Simulation summary

| formula | space group | system | theory | remark | result |
|---|---|---|---|---|---|
| orthorhombic Cs2S | Pnma | - | r2SCAN+rVV10 | - | upper limit of the phonon spectrum 214 cm-1; highest zone-center longitudinal optical phonon frequency 214 cm-1; phonon band center 85 cm-1; Debye temperature from the mean phonon frequency 163 K; maximum phonon gap 36 cm-1; zero-point energy correction 15.8 meV atom⁻¹ |
| PbCrPaO6 | P312 | - | r²SCAN | - | energy above the ground-state hull 175 meV atom⁻¹; cohesive energy of the solid 5.74 eV per atom; density ρ 8.38 g/cc; heat of formation with spin-orbit effects included -2.425 eV per atom |
| monoclinic C6H9ClINO | P21/c | - | r2SCAN+rVV10 | - | E_form -0.3 eV per atom |
| rhombohedral LiSmSe2 | R-3m | - | r2SCAN+SOC | - | density of states within about 0.2 eV of the Fermi energy 0.589 states/eV per atom; maximum atom-resolved spin moment 5.014 μ_B; maximum absolute m_orb over all atomic sites 0.531 μ_B |
| cubic Zn4TeSe3 | P-43m | - | r2SCAN+rVV10 | - | mean phonon frequency ⟨ω⟩ for Zn atoms 146 cm-1; mean phonon frequency ⟨ω⟩ for Te atoms 126 cm-1; mean phonon frequency ⟨ω⟩ for Se atoms 158 cm-1 |
| tetragonal LaV2Si2C | P4/mmm | - | BEEF-vdW | - | atomic volume 16 Å³ per atom |
| orthorhombic Sr2Au3Sn | Pmm2 | - | r²SCAN | metallic, and in good metals electrons carry most of the heat | K/G 2.44; speed of sound (longitudinal) 3.01 km s⁻¹; transverse elastic wave velocity vt 1.55 km s⁻¹; average sound velocity 1.74 km s⁻¹; characteristic Debye temperature Θ 174 K; κ_min 0.38 W/(m·K) |
| monoclinic YAgSn2S4 (100) | P2/m | half a plane of AgSn termination above 2 S | r²SCAN | - | theoretical surface gap 0.77 eV |